DFT-HSE06 run on AgMgPO4·H2O in Pc, monoclinic finished: ΔH_f = -1.81 eV per atom
DFT-r2SCAN run on DySCl in P21/c, monoclinic (remark: 4f levels left out) finished: hull distance = 0.0 meV/atom, theoretical density = 5.19 g/cc
r²SCAN+rVV10 run on SrIn2Se4 in Cccm finished: rms vibrational amplitude of strontium along a single axis at T = 298 K = 0.125 Å, rms vibrational amplitude of indium along a single axis at T = 298 K = 0.119 Å, rms vibrational amplitude of selenium along a single axis at T = 298 K = 0.116 Å
HSE06 + SOC run on GaTaO4 (gallium orthotantalate) in I41md, tetragonal, negative charge carriers (e⁻) finished: S (900 K, doping 1e+18 cm⁻³) = -642 μV K⁻¹, S (900 K, doping 1e+19 cm⁻³) = -444 μV K⁻¹, S (900 K, doping 1e+20 cm⁻³) = -251 μV K⁻¹, S (900 K, doping 1e+21 cm⁻³) = -91 μV K⁻¹
BLYP run on wurtzite zinc monoselenide, shear strain of +1.8% between the [11-20] and [1-100] directions finished: E(ε) − E(0) = 0.623 meV/atom, shear component of the stress tensor = 0.448 GPa
r²SCAN+rVV10 run on Ra4CaCl10 in I4/m finished: cell volume per atom = 32.7 Å3/atom
DFT-r2SCAN run on AlN (aluminium nitride), Zr(Al)–H(i) finished: (0/2+) level relative to the valence band maximum = 1.80 eV, (−/0) level relative to the valence band maximum = 4.59 eV
DFT-r2SCAN run on (010) intermetallic ZrSn2 surface in Fddd, orthorhombic, top layer Sn, then Zr finished: displacement of surface tin atoms away from the middle of the slab = -0.08 Å
DFT-r2SCAN run on intermetallic BaSr3Zn4 in P4/mmm, tetragonal finished: ⟨q_Bader⟩(Ba) = 1.00 e, ⟨q_Bader⟩(Sr) = 1.23 e, ⟨q_Bader⟩(Zn) = -1.18 e
DFT-r2SCAN run on NbV4Ru5 in P4/mmm (remark: metallic, and in good metals electrons carry most of the heat) finished: bulk-to-shear modulus ratio = 2.59, v_l = 6.32 km/s, v_t = 3.19 km/s, Debye-averaged speed of sound = 3.57 km/s, Θ_D = 443 K, minimum lattice thermal conductivity κ_min = 1.2 W m-1 K-1
DFT-HSE06 run on monoclinic HfO2 in P21/c, Al on Hf's site next to La on Hf's site (remark: the host may rearrange around Al_Hf–La_Hf(0)) finished: binding energy of the complex (neutral pair from neutral constituents, positive means attraction) = 2.10 eV
r²SCAN+rVV10 with HSE06 band edges run on BaGaAlTe4 (barium gallium aluminum telluride) in P4/nbm, tetragonal, Mg(Ga), growth conditions most conducive to defect formation (remark: further charges may be stable) finished: formation energy (charge 0, Fermi level at VBM) = 0.99 eV, formation energy (charge -1, Fermi level at VBM) = 1.37 eV